First-principles data

Al3BP4 (space group Amm2); PET-OMat-S (machine-learned potential); cell volume V 295.5 Å³; number of formula units Z 2
MgAgAs-type LuPtSb; DFT-r2SCAN; conventional cell volume (Z = 4) 273.7 Å³